Simulation summary

tetragonal Ta2CuSb3 [No. 115] / SOGGA / volume of the unit cell: 114.3 Å³ / number of formula units Z: 1 / volume per atom: 19.06 Å³
orthorhombic Nb2O5 [No. 25] / DFT (PBE) / volume of the conventional unit cell: 179.4 Å³ / number of atoms in the cell: 14
rhombohedral Ta15Ba2O32 [No. 148] / r2SCAN meta-GGA / unit cell volume (hexagonal axes, Z = 3): 1876 Å³
tetragonal Rh4TiHf5 [No. 123] / DFT (PBEsol) / cell volume V (10 atoms): 172.3 Å³ / volume per atom: 17.23 Å³
rhombohedral Eu4N2HBr [No. 166] / r2SCAN meta-GGA / unit cell volume (hexagonal axes, Z = 3): 475.2 Å³ / volume per atom: 19.80 Å³
tetragonal InPtY2 [No. 123] / r2SCAN meta-GGA / unit cell volume (4 atoms): 96.00 Å³
triclinic Au2Cs2Cl5 [No. 2] / rev-vdW-DF2 / unit cell volume (9 atoms): 292.7 Å³
spinel CdY2Se4 / MACE-MPA-0 (machine-learned potential) / volume of the conventional unit cell (Z = 8): 1672 Å³ / volume per atom: 29.86 Å³
orthorhombic Al3ZrHf2 [No. 65] / HISS / cell volume (Z = 2): 226.0 Å³
RbPtO6I [P312] / MACE-MPA-0 (machine-learned potential) / cell volume (9 atoms): 155.3 Å³
Ca4MgTe2S3 [Imm2] / HSE06 hybrid DFT / cell volume: 515.5 Å³ / number of atoms in the cell: 20 / volume per atom: 25.78 Å³
InGa3P3Sb [P1] / r2SCAN meta-GGA / conventional cell volume: 188.3 Å³ / number of formula units Z: 1
tetragonal PdNbGe [No. 139] / HSE06 hybrid DFT / unit cell volume (12 atoms): 190.1 Å³
CuSbTe2 [R3m] / DFT-LDA / volume of the conventional unit cell (hexagonal axes): 364.1 Å³ / number of atoms in the cell: 12 / volume per atom: 30.34 Å³
hexagonal GaSc6Te2 [No. 189] / SevenNet-l3i5 (machine-learned potential) / unit cell volume: 205.3 Å³ / number of formula units Z: 1
tetragonal Ga2ZnTa [No. 119] / r2SCAN meta-GGA / conventional cell volume (8 atoms): 123.7 Å³ / volume per atom: 15.46 Å³
tetragonal TiZrC2 [No. 123] / PET-OMAD-S (machine-learned potential) / volume of the unit cell: 45.64 Å³ / number of atoms in the cell: 4
orthorhombic CuPtF4 [No. 71] / PET-OMat-S (machine-learned potential) / cell volume V (Z = 2): 164.5 Å³
GaHf5N6 [R-3m] / r2SCAN meta-GGA / unit cell volume (hexagonal axes, 36 atoms): 446.0 Å³ / volume per atom: 12.39 Å³
CaF2-type Ga2Pt / DFT (PBE) / unit-cell volume: 218.1 Å³ / number of formula units Z: 4
monoclinic Mg16BiSb7N24 [No. 6] / r2SCANh / unit cell volume: 648.0 Å³ / number of formula units Z: 1
NaKZnS2 [P3m1] / PET-OMat-S (machine-learned potential) / cell volume (5 atoms): 125.7 Å³
orthorhombic Ni3Rb2Se4 [No. 69] / r2SCAN+rVV10 / unit cell volume: 863.6 Å³ / number of atoms in the cell: 36
monoclinic Pb2Tl2Te3 [No. 12] / r2SCAN+rVV10 / cell volume V (Z = 2): 493.4 Å³
hexagonal PbSnFe2 [No. 187] / MACE-MPA-0 (machine-learned potential) / cell volume: 226.9 Å³ / number of atoms in the cell: 12
cubic RhBiS [No. 198] / r2SCAN meta-GGA / conventional cell volume: 236.4 Å³ / number of atoms in the cell: 12
orthorhombic ZnMg3F8 [No. 71] / r2SCAN meta-GGA / unit cell volume: 264.5 Å³ / number of formula units Z: 2
Al2PI2Br [I-42d] / r2SCAN meta-GGA / unit-cell volume (Z = 16): 3021 Å³
halite (NaCl) / r2SCAN+rVV10 / unit-cell volume (8 atoms): 172.6 Å³
orthorhombic MoHf2NbC4 [No. 35] / DFT (PBEsol) / unit cell volume: 187.8 Å³ / number of formula units Z: 2
scheelite-type CaMoO4 [I41/a] / r2SCAN meta-GGA / unit cell volume (Z = 4): 312.4 Å³ / volume per atom: 13.02 Å³
orthorhombic BiLi3O4 [No. 31] / DFT (PBEsol) / unit cell volume (Z = 2): 190.5 Å³ / volume per atom: 11.91 Å³